With r²SCAN, we obtain for monoclinic MgNa4Ge2Se6 in #5 a refractive index with the optical electric field at polar angle 14° from the z-axis and azimuthal angle 0° from the x-axis of 2.181, a refractive index with the optical electric field at polar angle 76° from the z-axis and azimuthal angle 180° from the x-axis of 2.255 and a n (E ∥ b) of 2.328.
With r2SCAN and r2SCAN+rVV10, we obtain for LiGa(NH2)4 in P21 a refractive index with the optical electric field at polar angle 36° from the z-axis and azimuthal angle 180° from the x-axis of 1.615, a n (E ∥ b) of 1.645 and a refractive index with the optical electric field at polar angle 54° from the z-axis and azimuthal angle 0° from the x-axis of 1.648.